Simulation summary

rev-vdW-DF2 gives CdCl2 (R-3m) a volume of the unit cell (hexagonal axes, Z = 3) of 224.0 Å³.

DFT-r2SCAN gives U₃HfN₄ (I4/mmm) a volume of the unit cell (16 atoms) of 220.0 Å³ and a volume per atom of 13.75 Å³.